Computed values

alpha-quartz germanium oxide (P3_121), Y-on-Ge substitution neighboring a vacant O site by hybrid DFT (HSE06) -> metastable transition level above valence band (+1/0) 3.74 eV, metastable transition level below conduction band (+1/0) 1.72 eV